Pt_Zr at the ZrB2(0001)/GaN(0001) interface, at a coverage of 0.71 × 10¹⁴ atoms cm⁻²
functional: r²SCAN
remark: carriers limit the shift; an idealized interface; this method failed its lab check on Si and Ge
shift of the electron barrier (doped less clean): -0.18 eV

InAlP2 (P-4m2, No. 115), p-type conduction
functional: HSE06 + SOC
highest power factor over relaxation time (with a coefficient of at least 100 microvolt per K, 300 K): 9.0 ×10¹⁰ W/(m K² s)
highest power factor over relaxation time (with a coefficient of at least 100 microvolt per K, 600 K): 39 ×10¹⁰ W/(m K² s)

Sr3Al2Sb4 (C2/m, No. 12)
functional: r2SCAN+rVV10
states at the Fermi level per eV per atom of its element (Sr 4d): 0.032
states at the Fermi level per eV per atom of its element (Al 3p): 0.051
states at the Fermi level per eV per atom of its element (Sb 5s): 0.006
states at the Fermi level per eV per atom of its element (Sb 5p): 0.050

Au2ZnAl2 (Pmmn, No. 59)
functional: r²SCAN
elastic constant (C44): 53.9 GPa
elastic constant (C55): 55.9 GPa
elastic constant (C66): 20.4 GPa